HSE12s predicts that the Sc-Pd-Hg compound Sc₃Pd₂Hg (space group P4/mmm) (lattice fixed to that of Sc₃Cu₂Hg) (remark: doubtful) has a density of states within about 0.2 eV of the Fermi energy of 0.532 states/eV per atom.